Within r²SCAN, BaYF5 (P4/mmm) is found to have a ΔEf of -4.36 eV per atom.
NbO(AsO4) (Pna21) was studied in r²SCAN, where its Nb-site Vzz equals 3.53 ×10²¹ V/m², its Nb-site field-gradient asymmetry parameter equals 0.48, its absolute value of the nuclear quadrupole coupling constant of niobium equals 27.3 MHz, its position of the highest-frequency peak in the niobium NQR spectrum equals 4.46 MHz, its As-site Vzz equals -1.83 ×10²¹ V/m² and its As-site field-gradient asymmetry parameter equals 0.76.
Within HSE, CeSF (P4/nmm) is found to have a largest atomic spin magnetic moment of 0.973 μ_B.
Li2ThGeSe4 (P2/m) was studied in r²SCAN, where its energy above the ground-state hull equals 76 meV/atom, its E_coh equals 4.19 eV per atom, its ρ_calc equals 5.55 g/cc and its SOC-corrected formation energy equals -1.304 eV per atom.
YScPt2 (Amm2) was studied in r²SCAN, where its minimum yttrium–platinum bond distance d_min equals 2.77 Å and its minimum scandium–platinum bond distance d_min equals 2.83 Å.
Within G0W0+BSE, calcite CaCO3 (R-3c) (+1.5% biaxial strain in the (10-10) plane) is found to have an Eb (lowest direct exciton) of 3.098 eV, a lowest bright exciton energy of 7.222 eV and a refractive index at λ = 589 nm from the Bethe–Salpeter equation of 1.641. In the lab, unstrained CaCO3 (R-3c) shows a refractive index of 1.59 (powder, mean index).
ordered CaPd2Si0.5Ge0.5As (Amm2) was studied in r²SCAN-L, where its ΔEf equals -0.74 eV per atom.
PtIBr3 (Cc) was studied in r²SCAN+rVV10, where its energy above the ground-state hull equals 29 meV/atom, its E_coh equals 2.66 eV per atom, its ρ_calc equals 6.28 g/cc and its SOC-corrected formation energy equals -0.254 eV per atom.
Within r²SCAN with HSE06 band edges, an oxygen vacancy (V_{O}) in Rb2Na3ReO6 (C2/m) (4i site at (0.3, 0, 0.67)) (remark: further charges may be stable) is found to have a (2+/+) thermodynamic transition level above the valence band edge of 2.19 eV and a (2+/+) thermodynamic transition level below the conduction band edge of 1.35 eV.
Within r²SCAN, Nd6Si4S17 (P-1) is found to have a 11 component of the elastic stiffness tensor in Voigt notation of 73.7 GPa, a 12 component of the elastic stiffness tensor in Voigt notation of 41.0 GPa, a 13 component of the elastic stiffness tensor in Voigt notation of 34.3 GPa, a 22 component of the elastic stiffness tensor in Voigt notation of 77.7 GPa, a 23 component of the elastic stiffness tensor in Voigt notation of 41.3 GPa and a 33 component of the elastic stiffness tensor in Voigt notation of 84.5 GPa.
Within HSE06 + SOC, conduction electrons in ordered Mg0.5Cd0.5O (Cm) is found to have a maximum power factor per unit relaxation time (PF/τ) at 300 K of 2.2 ×10¹⁰ W/(m K² s), a maximum power factor per unit relaxation time (PF/τ) at 600 K of 6.2 ×10¹⁰ W/(m K² s) and a maximum power factor per unit relaxation time (PF/τ) at 900 K of 11 ×10¹⁰ W/(m K² s).
Within MACE-MPA-0+D3(BJ) (machine-learned potential), InSb3STe5 (Pm) is found to have a volume of 30.0 Å^3/atom.